Simulation summary

compound; space group; functional; result
mercury cadmium beryllium telluride Hg2CdBe3Te6; I-42d; r2SCAN+rVV10; "hydrogenic acceptor ionization energy EA 33.8 meV; orbit radius of an acceptor-bound hole in the hydrogenic model 16.4 angstrom; static relative permittivity εr screening a point charge 12.9"
InGeSe3; P-31m; r2SCAN+rVV10; "hydrogenic acceptor ionization energy EA 111.1 meV; orbit radius of an acceptor-bound hole in the hydrogenic model 4.8 angstrom; donor level depth EC − ED (hydrogenic model) 12.5 meV; effective Bohr radius of a hydrogenic donor 45.7 angstrom; static relative permittivity εr screening a point charge 12.9"